First-principles data

r2SCAN meta-GGA gives Al$_2$Rh$_2$CoFeTi$_2$ (P$\bar{4}$m2, no. 115) a mean net atomic charge of Ti from Bader analysis of 1.46 e, a mean net atomic charge of Fe from Bader analysis of -0.96 e, a mean net atomic charge of Co from Bader analysis of -0.95 e, a mean net atomic charge of Rh from Bader analysis of -2.29 e and a mean net atomic charge of Al from Bader analysis of 1.79 e.

r2SCAN meta-GGA predicts that Sc$_3$BBi (Cmmm, no. 65) has a net spin moment μ$_S$ from a spin-orbit calculation of 0.57 μB per formula unit.

r²SCAN+rVV10 gives Pm$\bar{3}$m TiRu(111)/P6$_3$/mmc Ru(0001) a work of separation W$_{sep}$ of 4.68 J m-2, a minimum atom–atom distance between film and substrate of 2.43 angstrom and a ΔΦ (TiRu relative to Ru) of -0.815 eV.

HSE06 hybrid DFT predicts that GaHf$_4$Se$_8$ (F$\bar{4}$3m, no. 216) (in the Hf$_4$GaS$_8$ lattice) has a near-Fermi-level density of states (DOS, window half-width ≈ 0.4 eV) of 0.288 states/eV per atom.

r2SCAN meta-GGA predicts that Ba3ScIrO6 (R-3c) has an energy separation ΔE to the next valence band of 0.02 eV.

r²SCAN+U gives NaCoHP2O7 (P1) a Néel temperature of 9.4 K, a T$_{MFA}$ of 13 K, a θ$_{CW}$ of -6.9 K, a spin-wave bandwidth of 2.8 meV, a maximum magnon velocity v$_{max}$ of 1.1 km/s and a minimum spin-wave velocity of 0.52 km/s.

RPBE predicts that KSbSe$_2$ (P$\bar{1}$, no. 2) has an E$_f$ of -0.70 eV/atom.

r2SCAN meta-GGA gives ScTm$_3$S$_6$ (Ia$\bar{3}$, no. 206) an E$_f$ of -2.35 eV/atom.

r2SCAN meta-GGA predicts that Au$_4$Pd$_4$Ta (I4/mmm, no. 139) has an absolute value of the nuclear quadrupole coupling constant of palladium of 113 MHz and a frequency of the uppermost Pd NQR line of 33.0 MHz.

HSE06 + spin-orbit coupling predicts that negative charge carriers (e⁻) in In$_2$CaP$_2$ (R$\bar{3}$m, no. 166) has a 600 K Seebeck coefficient when doped to 1e+18 carriers per cubic centimeter of -544 uV/K, a 600 K Seebeck coefficient when doped to 1e+19 carriers per cubic centimeter of -350 uV/K, a 600 K Seebeck coefficient when doped to 1e+20 carriers per cubic centimeter of -188 uV/K and a 600 K Seebeck coefficient when doped to 1e+21 carriers per cubic centimeter of -86 uV/K.

HSE06 hybrid DFT gives KMnBi (P4/nmm) a theoretical electronic band gap of 1.20 eV.

r2SCAN meta-GGA gives IrFeCaP$_2$ (I$\bar{4}$m2, no. 119) an E$_f$ of -0.81 eV/atom.

r2SCAN meta-GGA gives PtCuAg$_2$O$_4$ (P2/m, no. 10) a volume of 13.1 Å³/atom.

r2SCAN meta-GGA gives orthorhombic MnBiO$_3$ a mass density of 8.73 g cm⁻³, a decomposition energy ΔE$_d$ (compound minus competing phases) of 47 meV per atom, an energy of cohesion of 4.47 eV/atom and a N(E$_F$) of 0.14 per eV per atom. In experiments on MnBiO3 (perovskite), the density is 8.43 g/cm³ (from unit-cell volume).

HSE06 hybrid DFT predicts that CaSiO$_3$ (Imma, no. 74) has a theoretical electronic band gap of 5.99 eV.

DFT (PBEsol) predicts that ZrNaO$_3$ (C2/m, no. 12) has an average high-frequency dielectric constant of 3.875 and a static refractive index n(0) averaged over directions of 1.969.

r²SCAN+rVV10 gives CH$_2$ClI (Pna2$_1$, no. 33) an effective mass of holes in the b direction of 4.8 m_e, a m*$_h$,∥c of 7.5 m_e and an effective mass of holes in the a direction of 11 m_e.

r2SCAN meta-GGA gives chalcopyrite AlCuS$_2$ a V$_{zz}$ at the Cu nucleus of 0.89 ×10²¹ V/m², an EFG asymmetry parameter η at the Cu site of 0.00, an absolute value of the nuclear quadrupole coupling constant of copper of 4.71 MHz, a frequency of the uppermost Cu NQR line of 2.36 MHz, a V$_{zz}$ at the Al nucleus of -0.24 ×10²¹ V/m² and an EFG asymmetry parameter η at the Al site of 0.00.

DFT-LDA predicts that a neutral C vacancy (next to 3 Hf and 3 Nb) in NbHf$_2$C$_3$ (P$\bar{3}$m1, no. 164) (24-site supercell) has a near-Fermi-level density of states (DOS, window half-width ≈ 0.4 eV) of 0.272 states/eV per atom.

r²SCAN+rVV10 with HSE06 band edges gives the Fm$\bar{3}$m Cs$_2$PbCl$_6$(110)/R3m InSe(0001) heterojunction a valence band lineup (Cs$_2$PbCl$_6$ measured from InSe) of -2.37 eV and a conduction band lineup (Cs$_2$PbCl$_6$ measured from InSe) of -1.07 eV.

r2SCAN meta-GGA predicts that η-Mn$_3$W$_3$C has a DOS(E$_F$) of 0.41 per eV per atom.

r²SCAN+rVV10 gives MnScInTe3 (Cmcm) a B$_0$ of 29 GPa.

r²SCAN with HSE06's shift predicts that melt-quenched amorphous (SiO$_2$)$_{0.773}$(Al$_2$O$_3$)$_{0.227}$ (remark: a learned potential made the glass) has a theoretical band gap energy by the Tauc method of 6.474 eV and an index of refraction (n) for 633 nm light of 1.513.

r2SCAN meta-GGA gives Sr2TiPd4Sb3 (P-4m2) an absolute value of the spin moment μ$_S$ at the Ti site (SOC included) of 0.95 μ_B and a net spin moment μ$_S$ from a spin-orbit calculation of 1.25 μB per formula unit.